Simulation summary

With r²SCAN, we obtain for Zr7Ag in Fm-3m a formation energy of 0.11 eV per atom.

Calculations on TiP-type HfAs with r²SCAN, harmonic yield a lowest zone-center optical phonon frequency from r2SCAN (imaginary modes shown as negative) of 76 cm-1, a r2SCAN wavenumber of the highest optical mode at Γ excluding the non-analytical term of 246 cm-1, a lowest r2SCAN vibrational frequency among modes that double the unit cell (negative for an imaginary mode) of 43 cm-1, a wavenumber of the largest imaginary mode at the r²SCAN level (written as negative, 0 if absent) of 0 cm-1, a highest phonon frequency calculated with r2SCAN of 256 cm-1 and a ⟨ω$_{ph}$⟩ (r2SCAN) of 157 cm-1.